Formula	Space group	Case	Theory	Remark	Result
Y2(CO3)3	I213	Cl on O's site, site 12b at 0.48 0 0.25	hybrid DFT (HSE06)	further charges may be stable	(0/+) thermodynamic transition level above the valence band edge 4.45 eV; (0/+) thermodynamic transition level below the conduction band edge 3.28 eV; (-/0) thermodynamic transition level above the valence band edge 4.57 eV; (-/0) thermodynamic transition level below the conduction band edge 3.16 eV
Hf$_2$(CN$_2$)N$_2$	P$\bar{3}$m1, trigonal	$\mathrm{H_{i}}$	hybrid DFT (HSE06)	-	(-/+) thermodynamic transition level above the valence band edge 2.23 eV; (-/+) thermodynamic transition level below the conduction band edge 1.31 eV
BaLu2O4	Pnma	O vacancy, site 4c at 0.07 0.25 0.57	DD-RSH-CAM	further charges may be stable	(+/2+) thermodynamic transition level above the valence band edge 3.81 eV; (+/2+) thermodynamic transition level below the conduction band edge 2.25 eV; (0/+) thermodynamic transition level above the valence band edge 4.94 eV; (0/+) thermodynamic transition level below the conduction band edge 1.11 eV
ordered Hg$_{0.5}$Cd$_{0.5}$S	Pmn2$_1$, orthorhombic	$\mathrm{Li_{Cd}}$	r2SCAN+rVV10 with HSE06 band edges	-	(-/+) thermodynamic transition level above the valence band edge 0.26 eV; (-/+) thermodynamic transition level below the conduction band edge 0.98 eV
CdSO4·H2O	P21/c	interstitial O	hybrid DFT (HSE06)	-	(0/+) thermodynamic transition level above the valence band edge 0.94 eV; (0/+) thermodynamic transition level below the conduction band edge 4.68 eV; (-/0) thermodynamic transition level above the valence band edge 3.39 eV; (-/0) thermodynamic transition level below the conduction band edge 2.23 eV; (2-/-) thermodynamic transition level above the valence band edge 4.02 eV; (2-/-) thermodynamic transition level below the conduction band edge 1.60 eV
BiGaTeO$_6$	P312, trigonal	$\mathrm{Ga_{Te}}$	r2SCAN with HSE06 band edges	-	(3-/2-) thermodynamic transition level above the valence band edge 0.70 eV; (3-/2-) thermodynamic transition level below the conduction band edge 2.88 eV
Ruddlesden-Popper Ba$_2$ZrO$_4$	I4/mmm, tetragonal	$\mathrm{N_{O}}$, Wyck. 4c, x/a = 0, y/b = 0.5, z/c = 0	r2SCAN with HSE06 band edges	further charges may be stable	(2+/3+) thermodynamic transition level above the valence band edge 1.08 eV; (2+/3+) thermodynamic transition level below the conduction band edge 3.52 eV; (0/2+) thermodynamic transition level above the valence band edge 1.47 eV; (0/2+) thermodynamic transition level below the conduction band edge 3.13 eV; (-/0) thermodynamic transition level above the valence band edge 1.87 eV; (-/0) thermodynamic transition level below the conduction band edge 2.73 eV
rock-salt strontia	Fm$\bar{3}$m, cubic	$\mathrm{V_{O}}$	r2SCAN with HSE06 band edges	further charges may be stable	(+/2+) thermodynamic transition level above the valence band edge 2.20 eV; (+/2+) thermodynamic transition level below the conduction band edge 2.60 eV; (0/+) thermodynamic transition level above the valence band edge 3.94 eV; (0/+) thermodynamic transition level below the conduction band edge 0.86 eV
zinc-blende cadmium sulphide	-	$\mathrm{S_{Cd}}$	DD-RSH-CAM	further charges may be stable	(+/2+) thermodynamic transition level above the valence band edge 0.56 eV; (+/2+) thermodynamic transition level below the conduction band edge 2.13 eV; (0/+) thermodynamic transition level above the valence band edge 1.17 eV; (0/+) thermodynamic transition level below the conduction band edge 1.51 eV
BaAl(BO3)F2	P-62c	O on F's site	hybrid DFT (HSE06)	-	(0/+) thermodynamic transition level above the valence band edge 1.84 eV; (0/+) thermodynamic transition level below the conduction band edge 6.46 eV; (-/0) thermodynamic transition level above the valence band edge 2.91 eV; (-/0) thermodynamic transition level below the conduction band edge 5.40 eV
bismuth titanate (Bi$_4$Ti$_3$O$_{12}$)	Pc, monoclinic	$\mathrm{Cl_{O}}$, 2a site at (0.22, 0.3, 0.19)	r2SCAN with HSE06 band edges	further charges may be stable	(0/+) thermodynamic transition level above the valence band edge 3.27 eV
LiNb3O8	Cmcm	Ni on Li's site	DD-RSH-CAM	further charges may be stable	(+/3+) thermodynamic transition level above the valence band edge 1.01 eV; (+/3+) thermodynamic transition level below the conduction band edge 4.75 eV
ordered Hf$_{0.5}$Zr$_{0.5}$O$_2$	Pc, monoclinic	$\mathrm{V_{Hf}}$-$\mathrm{V_{O}}$ associate, modeled as an ordered alloy	hybrid DFT (HSE06)	the host may rearrange around v_Hf–v_O(+1); the host may rearrange around v_Hf–v_O(0)	(0/+) thermodynamic transition level above the valence band edge 1.45 eV; (0/+) thermodynamic transition level below the conduction band edge 4.14 eV
brownmillerite Sr$_2$In$_2$O$_5$	-	$\mathrm{Sr_{In}}$, 4b (0.25, 0.56, 0.03)	r2SCAN with HSE06 band edges	further charges may be stable	(-/0) thermodynamic transition level above the valence band edge 0.65 eV; (-/0) thermodynamic transition level below the conduction band edge 1.66 eV
Mg$_2$CdS$_3$	Fdd2, orthorhombic	$\mathrm{Cd_{Mg}}$, 8a site at (0, 0, 0.5)	hybrid DFT (HSE06)	-	(0/2+) thermodynamic transition level above the valence band edge 0.04 eV; (0/2+) thermodynamic transition level below the conduction band edge 3.54 eV
CsRb$_2$CdH$_5$	I4/mcm, tetragonal	$\mathrm{Cd_{Rb}}$	hybrid DFT (HSE06)	-	(-/+) thermodynamic transition level above the valence band edge 2.38 eV; (-/+) thermodynamic transition level below the conduction band edge 1.41 eV